Within r2SCAN+rVV10, RbTl$_2$CdCl$_5$ (Immm, No. 71) is found to have a ΔE$_{hull}$ of 47 meV per atom, an E$_{coh}$ of 3.00 eV atom⁻¹, a crystal density of 4.68 g/cm3 and a formation energy with SOC of -1.467 eV atom⁻¹. A substitutional C impurity at the N site neighboring a substitutional Zn impurity at the Al site in aluminium nitride was studied in PBE0 (remark: C_N–Zn_Al(+4) can rearrange into a lower defect; C_N–Zn_Al(+4) may not be converged; C_N–Zn_Al(+3) has rearranged away from the named sites), where its transition level ε(4+/3+) measured from the VBM equals 1.23 eV. Ca2MgZn3Sn4 (P-4m2) was studied in r2SCAN, where its shortest Zn–Sn distance equals 2.56 angstrom, its shortest Mg–Sn distance equals 2.82 angstrom and its shortest Ca–Zn distance equals 3.47 angstrom. Within r2SCAN, NaCuS$_2$ (Pnnm, No. 58) is found to have a formation energy per atom of -0.64 eV atom⁻¹.